Within r2SCAN+rVV10, HfTi2Al4 in I4/mmm is found to have an E<sub>form</sub> of -0.43 eV per atom.
Pt8Ni in I4/mmm was studied in optB88-vdW (remark: doubtful: it includes the strain energy of another functional's geometry), where its E<sub>form</sub> equals -0.02 eV per atom.
Ti9Sn4O26 in P42/mnm was studied in B3LYP, where its E<sub>form</sub> equals -2.81 eV per atom.
Within r²SCAN, NbCu<sub>3</sub> in Fm-3m is found to have an E<sub>form</sub> of 0.10 eV per atom.
Within r2SCAN-L, Nb<sub>6</sub>C<sub>3</sub>N in R3 (remark: doubtful: it includes the strain energy of another functional's geometry) is found to have an E<sub>form</sub> of -0.75 eV per atom.
RbIO<sub>3</sub> in Pmn2<sub>1</sub> was studied in DFT-LDA (remark: doubtful: it includes the strain energy of another functional's geometry), where its E<sub>form</sub> equals -1.12 eV per atom.
CrNiAl<sub>12</sub> in Amm2 was studied in r²SCAN, where its E<sub>form</sub> equals -0.12 eV per atom.
Within GGA-PBEsol, Sc<sub>8</sub>RuPtPd<sub>4</sub>Zn<sub>2</sub> in C2/m is found to have an E<sub>form</sub> of -0.78 eV per atom.
Zn2SiO4 in Pc was studied in r²SCAN, where its E<sub>form</sub> equals -2.21 eV per atom. Measurements on Zn2SiO4 (R-3) find a formation enthalpy of -1643.1 kJ/mol (298 K).
Within r²SCAN, Sc6Si in P-1 is found to have an E<sub>form</sub> of -0.25 eV per atom.
Within GGA-PBEsol, InAl5As4Bi2 in P3m1 is found to have an E<sub>form</sub> of -0.16 eV per atom.
NbCuGe in P4/nmm was studied in r²SCAN, where its E<sub>form</sub> equals -0.34 eV per atom.
Within r²SCAN, rhombohedral PrZnPO is found to have an E<sub>form</sub> of -2.00 eV per atom.
Within r²SCAN, MgMnInS<sub>4</sub> in Imma is found to have an E<sub>form</sub> of -1.04 eV per atom.
Within B3LYP, TlAg<sub>16</sub>Al<sub>8</sub>B<sub>7</sub>S<sub>32</sub> in I-4 is found to have an E<sub>form</sub> of -0.65 eV per atom.
chalcopyrite CuGaS<sub>2</sub> in I-42d was studied in r²SCAN, where its E<sub>form</sub> equals -0.71 eV per atom.